Computed values

r²SCAN+rVV10 run on RbCaHgBr5 (space group C2/c) finished: volume of the conventional unit cell = 1134 Å³, number of atoms in the cell = 32
r2SCAN meta-GGA run on LiLaSn (space group F-43m) finished: volume of the conventional unit cell (12 atoms) = 391.0 Å³
rSCAN run on Ga3NP2 (space group P3m1) finished: unit-cell volume (6 atoms) = 104.8 Å³, volume per atom = 17.46 Å³
GGA-PBEsol run on Cd3In (space group Pm-3m) finished: cell volume (Z = 1) = 88.28 Å³
PBE+D3(BJ) run on CuBiSe2 (space group P3m1) finished: volume of the unit cell = 105.4 Å³, number of formula units Z = 1
PET-OMat-S (machine-learned potential) run on Sr2MnTeO6 (space group I4/m) (remark: not the ground state) finished: unit-cell volume (20 atoms) = 270.0 Å³
r²SCAN+rVV10 run on ZrWS2Te2 (space group P3m1) finished: volume of the conventional unit cell (6 atoms) = 143.5 Å³
rev-vdW-DF2+U run on LuOs2Al2B (space group P4/mmm) finished: unit cell volume (Z = 1) = 94.31 Å³
r²SCAN+D4 run on Sb3TeI7 (space group P3m1) finished: unit cell volume = 444.5 Å³, number of formula units Z = 1, volume per atom = 40.41 Å³
SevenNet-l3i5 (machine-learned potential) run on BaAg2Ge3 (space group P6/mmm) finished: cell volume (6 atoms) = 137.2 Å³
MACE-MPA-0 (machine-learned potential) run on Al2NAs (space group Pmn2_1) (remark: doubtful: it relaxed to a cell whose proportions differ from the given one's by over 8%) finished: unit cell volume = 124.7 Å³, number of formula units Z = 2
PET-OMat-S+D3(BJ) (machine-learned potential) run on barium trisulfide (BaS3) (space group Aea2) finished: unit cell volume = 448.1 Å³, number of atoms in the cell = 16, volume per atom = 28.00 Å³